[r²SCAN+rVV10 with HSE06 band edges] CdHoCsTe3 [Cmcm], Ba replacing Cs: E_ZPL (hole capture, initial charge -1) = 1.74 eV, dFC (hole capture, initial charge state -1) = 0.65 eV, mean phonon energy ħω for hole capture at q = -1 = 12 meV, lower bound on the Huang–Rhys factor S for hole capture in charge state -1 = 54.6, classical hole capture barrier (q = -1) = 0.46 eV, emission peak energy for radiative hole capture in charge state -1 = 1.09 eV
[HSE06] CuTlK2Cl5 [P4/mmm]: calculated E_gap = 0.00 eV
[r2SCAN] TiFe6Ge6 [P6/mmm] (remark: metallic, and in good metals electrons carry most of the heat): carrier thermal conductivity LσT at room temperature calculated with PBEsol = 5.6 W/(m K), B/G ratio = 1.59, P-wave velocity VP = 5.82 km s⁻¹, shear sound velocity = 3.41 km s⁻¹, average acoustic velocity = 3.78 km s⁻¹, Debye temperature = 472 K, minimum lattice thermal conductivity κ_min = 1.2 W/(m K)
[MACE-MPA-0 (machine-learned potential)] Y2Cu3Zn [R-3m]: modulus of rigidity (Hill average) = 28.18 GPa, VRH-averaged elastic modulus E = 75.05 GPa, elastic stiffness coefficient c11 = 120.1 GPa, elastic stiffness coefficient c12 = 49.16 GPa, elastic stiffness coefficient c13 = 54.32 GPa, elastic stiffness coefficient c33 = 113.3 GPa
[r2SCAN] Sn4Pd2Ba3 [C2/m]: DOS at the Fermi level (SOC included) = 0.50 per eV per atom
[r2SCAN] Y4GeCSb [Cmcm]: Drude plasma frequency = 2.37 eV, r.m.s. Fermi speed = 3.13 ×10⁵ m/s, ρλ = 29.9 ×10⁻¹⁶ Ω m², lowest free-carrier plasma energy = 2.27 eV, plasma frequency along the direction where it is highest = 2.49 eV, resistivity × MFP along the best axis = 28.3 ×10⁻¹⁶ Ω m²
[r2SCAN] RhRuZrY4N [C2]: ΔEf = -0.85 eV per atom
[HSE06] Ba2Mn2TiSi2O9(PO4) [P-1]: calculated minimum direct band gap = 1.60 eV